Computed values

When VWN in P4/nmm is calculated with r2SCAN, the unit cell volume (Z = 2) is 66.60 Å³ and the volume per atom is 11.10 Å³.
We ran HSEsol+SOC on CaOF in C2/m and found that its unit cell volume is 152.7 Å³, its number of atoms in the cell is 12 and its volume per atom is 12.73 Å³.
When Fe2Ni3 in C2/m is calculated with HSE06, the unit cell volume is 115.5 Å³, the number of formula units Z is 2 and the volume per atom is 11.55 Å³.
We ran SevenNet-l3i5 (machine-learned potential) on magnesium diselenite in C2/c and found that its unit cell volume (32 atoms) is 451.7 Å³.
When NiAs-type MgTe in P63/mmc is calculated with r2SCAN, the unit cell volume is 105.3 Å³, the number of formula units Z is 2 and the volume per atom is 26.32 Å³.
We ran r2SCAN on Ti4NbTe8 in C2/m and found that its unit cell volume (26 atoms) is 693.4 Å³.
When rocksalt scandium monocarbide in Fm-3m is calculated with PBE, the unit cell volume (8 atoms) is 102.6 Å³.
When Pt3ZnPbSb in P21/m is calculated with PBEsol, the unit cell volume is 231.9 Å³, the number of atoms in the cell is 12 and the volume per atom is 19.33 Å³.
When Na11BiSn4O16 in P2 is calculated with r2SCAN+rVV10, the unit cell volume (32 atoms) is 387.5 Å³.
We ran PBEsol on Ag2CoSn in Fm-3m and found that its unit cell volume is 263.4 Å³ and its number of atoms in the cell is 16.
When AuCuZn2 in Pmmn is calculated with r2SCAN, the unit cell volume (8 atoms) is 112.8 Å³.
We ran PBEsol on Mn2Pt3Ni3 in Pmmm and found that its unit cell volume (Z = 1) is 101.7 Å³.
We ran SevenNet-0+D3(BJ) (machine-learned potential) on Hg3PO4I in P213 and found that its unit cell volume (Z = 4) is 628.8 Å³.
We ran AM05 on Li3Ag3Sb2O8 in R3 and found that its unit cell volume (hexagonal axes, Z = 3) is 643.5 Å³ and its volume per atom is 13.41 Å³.
When Ba3SrBi3 in R3c is calculated with r2SCAN+rVV10, the unit cell volume (hexagonal axes, Z = 6) is 1723 Å³.
When BaMg5Ge3 in Cmcm is calculated with r2SCAN, the unit cell volume is 848.9 Å³ and the number of formula units Z is 4.
When YRhC in P42/mmc is calculated with PBEsol, the unit cell volume is 95.93 Å³ and the number of formula units Z is 2.
We ran PBEsol on MgHfN2 in Fdd2 (remark: doubtful: it relaxed to a cell whose proportions differ from the given one's by over 8%) and found that its unit cell volume is 444.8 Å³, its number of atoms in the cell is 32 and its volume per atom is 13.90 Å³.
We ran PBEsol on Ca4S3Se in Pm-3m and found that its unit cell volume is 184.6 Å³ and its number of formula units Z is 1.
We ran PBEsol+D3(BJ) on CsKRb2I2Br2 in I-4m2 and found that its unit cell volume is 687.4 Å³ and its number of formula units Z is 2.
When Cd3Mg2SeTe4 in I-4m2 is calculated with r2SCAN, the unit cell volume is 660.1 Å³ and the number of atoms in the cell is 20.
We ran r2SCAN on MgV2Ni9 in P4/mmm and found that its unit cell volume is 133.2 Å³ and its number of formula units Z is 1.
We ran PET-OMat-S+D3(BJ) (machine-learned potential) on Al2SbBi in I-42d and found that its unit cell volume is 489.5 Å³ and its number of formula units Z is 4.
When SrInBi in P63/mmc is calculated with PBEsol, the unit cell volume (6 atoms) is 193.5 Å³.